Computed values

CdIn4Sb4Se in R3m was studied in HSE06 + SOC, where its largest principal hole effective mass equals 2.6 m0, its hole DOS mass mdh equals 0.24 m0 and its Nv at 300 K equals 2.9e+18 per cm³.